First-principles data

Q: What does DFT (r2SCAN) give for Mg$_{4}$GaGe$_{3}$ (magnesium gallium germanide) in Pmm2?
A: The avg. Bader charge (Mg) is 1.58 e, the avg. Bader charge (Ga) is -1.37 e and the avg. Bader charge (Ge) is -1.65 e.

Task: estimate the DFT (r2SCAN) result for WC-type zirconium monotelluride.
Answer: rms displacement of Zr along c at 298 K 0.061 Å, root mean square atomic displacement (Zr, ⊥ c, 298 K) 0.072 Å, rms displacement of Te along c at 298 K 0.064 Å and root mean square atomic displacement (Te, ⊥ c, 298 K) 0.069 Å

Task: estimate the DFT (r2SCAN) result for Nb$_{2}$P (niobium phosphide) in Pnma.
Answer: real part of the dielectric constant at a wavelength of 633 nm -0.01 and imaginary dielectric function ε$_{2}$(633 nm) 22

Task: estimate the r2SCAN+SOC result for electrons in SrCuSb in P63/mmc (remark: The undoped crystal's own electrons and holes change the coefficient by 10 μV/K or more up to 10²⁰ per cm³ at 300 K, up to 10²⁰ at 600 K and up to 10²¹ at 900 K, and the second set's often at heavier doping and lower temperature too. Those values, of which some even have their sign reversed, hang on the overlap, and on giving electrons and holes the same relaxation time. r2SCAN can close a real gap. HSE06 gives these bands a gap of 0.23 eV).
Answer: Seebeck coefficient (1e+18 cm⁻³ doping, 600 K) 6 μV K⁻¹, Seebeck coefficient (1e+20 cm⁻³ doping, 600 K) -124 μV K⁻¹ and Seebeck coefficient (1e+21 cm⁻³ doping, 600 K) -148 μV K⁻¹

Q: What does DFT (PBEsol) give for Hf$_{4}$IrNi$_{3}$ intermetallic in R$\bar{3}$m?
A: The ΔE$_{f}$ is -0.6 eV atom⁻¹.

Task: estimate the hybrid DFT (HSE06) result for ScInAl$_{2}$N$_{4}$ (scandium indium aluminum nitride) in C2/m (+1% biaxial strain in the (001) plane).
Answer: theoretical VBM–CBM gap 3.1 eV

Q: What does DFT (r2SCAN) give for a (100) slab of Y$_{2}$RhNiAl intermetallic in Imm2 (4.1 Å film)?
A: The electron work function is 3.2 eV.

Task: estimate the r2SCAN+SOC result for FrInP2S7 in C2.
Answer: hole-band spin splitting 1 meV, valence-band spin-splitting coefficient α 0.05 eV Å and spin splitting Δ$_{CB}$ 4 meV

Q: What does r2SCAN+rVV10 give for triclinic Nb$_{2}$Se$_{9}$(010) with a hexagonal MoS$_{2}$(0001) overlayer?
A: The work of separation is 0.23 J m⁻², the shortest film–substrate distance is 3.25 Å and the interface dipole is 0.11 eV.

Q: What does r2SCAN+rVV10 give for C6H14O in C2/m?
A: The C–H nearest-neighbor distance is 1.09 Å and the C–O nearest-neighbor distance is 1.42 Å.

Q: What does r2SCAN+rVV10 give for RbNdIn$_{2}$I$_{6}$ (rubidium neodymium indium iodide) in R3?
A: The average volume per atom is 47 Å³ per atom.

Q: What does DFT (PBEsol) give for Mg$_{2}$Cd$_{3}$S$_{3}$Te$_{2}$ in R3m?
A: The elastic tensor component C$_{33}$ is 80.43 GPa, the elastic tensor component C$_{44}$ is 12.21 GPa, the ν$_{H}$ is 0.358, the isotropic aggregate V$_{P}$ is 3.936 km s⁻¹, the polycrystalline shear wave velocity is 1.851 km s⁻¹ and the θ$_{D}$ from elastic constants is 205.2 K.

Task: estimate the r2SCAN+rVV10 result for Ca$_{2}$Pt$_{3}$O$_{8}$ (calcium platinum oxide) in R$\bar{3}$m.
Answer: ΔE$_{f}$ -1.6 eV atom⁻¹

Task: estimate the r2SCAN+rVV10 result for Ba4AuAsO in Cmcm.
Answer: Ba 5d PDOS at E$_{F}$ (states/eV/Ba atom) 0.38, Au 5d PDOS at E$_{F}$ (states/eV/Au atom) 0.019, As 4s PDOS at E$_{F}$ (states/eV/As atom) 0.005, As 4p PDOS at E$_{F}$ (states/eV/As atom) 0.087 and O 2p PDOS at E$_{F}$ (states/eV/O atom) 0.014

Experimentally, TiTe2 (P-3m1) has a = 3.77, c = 6.49 Å (hexagonal).
Q: What does optB86b-vdW give for 1T-titanium ditelluride?
A: The unit cell dimension a is 3.748 Å and the c is 6.529 Å.

Task: estimate the DFT (r2SCAN) result for La2Rh3ZnAs4 in P-4m2.
Answer: unscreened Drude plasma frequency ħω_p 3.91 eV, smallest principal value of unscreened ħω_p 2.74 eV, lowest plasmon frequency 16.22 eV, percentage of solar radiation absorbed by an opaque slab 49 %, visible light transmission (VLT) through a 10 nm film 32 % and bandwidth of hyperbolic dispersion 0.00 eV